DFT results

Compound; Symmetry; System; Method; Remark; Result; measured
monoclinic Y5Ru2O12; C2/m; -; HSE06 hybrid DFT; -; theoretical E_g^dir 2.25 eV; -
trigonal RbCaTmBr6; P-31c; -; HSE06 hybrid DFT; 4f levels left out; theoretical E_g^dir 6.06 eV; -
tetragonal Sr2Au5Ga2; P4/mmm; -; r2SCAN meta-GGA; -; "lightness (L*) 79; CIELAB a* 9; CIELAB b* (+ yellow, − blue) -2; metric chroma C*_ab 9"; -
Ca2BiO2(AsO4); Cmc21; -; r2SCAN meta-GGA; -; "Fröhlich coupling constant α for electrons 3.30; stabilisation energy of the electron polaron 186 meV; Fröhlich polaron coupling constant for holes 9.29; average ħω_LO 54 meV"; -
rhombohedral MgHf3Ir4; R-3m; -; r2SCAN meta-GGA; -; "imaginary part of the dielectric constant due to interband transitions at 0.5 eV 45; imaginary part of the dielectric constant due to interband transitions at 0.75 eV 24; imaginary part of the dielectric constant due to interband transitions at 1 eV 16; imaginary part of the dielectric constant due to interband transitions at 1.25 eV 16; imaginary part of the dielectric constant due to interband transitions at 1.5 eV 17; imaginary part of the dielectric constant due to interband transitions at 2 eV 13"; -
trigonal CsSnAsBr6; P312; -; r2SCAN+rVV10; -; "m_e* (DOS) 0.89 m_e; effective density of states at the conduction band edge at 300 K 2.1e+19 cm^-3; energy offset of the second conduction band from the first 0.26 eV; effective mass of holes 18 m_e; hole density-of-states effective mass 19 m_e; effective valence band density of states (300 K) 2.1e+21 cm^-3"; -
orthorhombic W2PtPd3; Pmm2; -; r2SCAN meta-GGA; -; lowest zone-center optical phonon frequency (negative if imaginary) 77.60 1/cm; -
LaSb1−xPx (x = 0.756); Fm-3m; randomly substituted solid solution; r2SCAN+rVV10; -; mean atomic volume 29.4 A^3/atom; -
triclinic CsGa2PaBr8; P-1; -; r2SCAN+rVV10; -; "electron occupation of the 5f subshell per protactinium atom 1.6; normalized first moment of the occupied Pa 5f projected density of states about the VBM -2.39 eV; electron occupation of the 4p subshell per bromine atom 5.2; normalized first moment of the occupied Br 4p projected density of states about the VBM -2.60 eV"; -
hexagonal uranous-uranic oxide; P-62m; treated as non-magnetic; r2SCAN+U; -; "D_calc 8.45 g/cc; density of states at the Fermi level 1.55 per eV per atom"; U3O8 (pitchblende): density 8300 kg/m³ (298 K)
monoclinic NaTi2Cl6; C2/m; -; r2SCAN+U; -; "B/G 1.92; longitudinal wave velocity 4.13 km s⁻¹; transverse wave speed c_T 2.29 km s⁻¹; average elastic wave velocity v_m 2.55 km s⁻¹; Debye temperature T_D 264 K; minimum phonon thermal conductivity 0.58 W/m-K"; -
perovskite YGaO3; Pnma; silicon replacing gallium (Si_Ga); HSE06 hybrid DFT; -; "trap level E_t − E_v (+1/0) 5.80 eV; trap depth E_c − E_t (+1/0) 0.02 eV"; -